First-principles data

Q: What does HSE06+D3 give for FeO4 (I-42m) (at 6 GPa) (remark: doubtful: two programs disagree under rVV10)?
A: The computed electronic band gap is 1.28 eV.

Q: What does optB86b-vdW give for the (110) surface of Fe2AlSi (P4/mmm) (15.7 Å film)?
A: The computed electronic band gap is 0.00 eV.

Task: estimate the r2SCAN+rVV10 result for Cs3Fe2S4 (cesium iron sulfide) (Pnma).
Answer: computed electronic band gap 1.47 eV

Q: What does HSE give for BaCa2MoO6 (barium calcium molybdenum oxide) (R-3)?
A: The computed electronic band gap is 4.00 eV.

Task: estimate the HSE12s result for TiRuPtCu (Pmmm) (at 6 GPa).
Answer: computed electronic band gap 0.00 eV

Task: estimate the DD-RSH-CAM result for Fr2LaInI6 (francium lanthanum indium iodide) (Fm-3m).
Answer: computed electronic band gap 3.83 eV

Task: estimate the r2SCAN+rVV10 result for C22H14BrN3 (Cc).
Answer: computed electronic band gap 2.48 eV

Q: What does HSE give for LaZnSbO (P4/nmm)?
A: The computed electronic band gap is 0.57 eV.

Task: estimate the r²SCAN result for MgCoAl5 (P4/mmm).
Answer: computed electronic band gap 0.00 eV

Task: estimate the HSE result for Ba3Mg2As4 (barium magnesium arsenide) (C2/m).
Answer: computed electronic band gap 0.20 eV

Q: What does r²SCAN give for SrTmNpO6 (strontium thulium neptunium oxide) (P-31c) (remark: 4f levels left out)?
A: The computed electronic band gap is 1.51 eV.

Task: estimate the r²SCAN result for Ag3Se2 (silver selenide) (P-42_1m).
Answer: computed electronic band gap 0.00 eV